ZrBr₂Cl₆ (C2/c, No. 15)
functional: HSE06
computed least direct gap: 3.48 eV
computed band gap with spin-orbit coupling: 3.38 eV

bismuth tin selenide Bi₂Sn₃Se₆ (R-3m, No. 166)
functional: HSE06
computed least direct gap: 0.54 eV
computed band gap with spin-orbit coupling: 0.16 eV

Li17Th2Bi5Te5 (P3m1)
functional: r²SCAN+rVV10
computed least direct gap: 1.28 eV

Na2CaZn2Se4 (C2/m)
functional: HSE06
computed least direct gap: 2.65 eV
computed band gap with spin-orbit coupling: 2.58 eV

Al2Rh4O9 (P321)
functional: HSE06
computed least direct gap: 3.14 eV
computed band gap with spin-orbit coupling: 3.09 eV
density: 6.88 g/cm³
energy above competing phases: 60 meV/atom

strontium molybdenum oxide Sr₃MoO₆ (P2₁/c, No. 14)
functional: HSE06
computed least direct gap: 3.89 eV
computed band gap with spin-orbit coupling: 3.69 eV

radium magnesium sulfide RaMg₂S₃ (Immm, No. 71)
functional: HSE06
computed least direct gap: 3.68 eV
computed band gap with spin-orbit coupling: 3.17 eV
computed least direct gap with spin-orbit coupling: 3.66 eV

C₁₁H₁₁NO₆ (P-1, No. 2)
functional: HSE06
computed least direct gap: 3.89 eV
computed band gap with spin-orbit coupling: 3.89 eV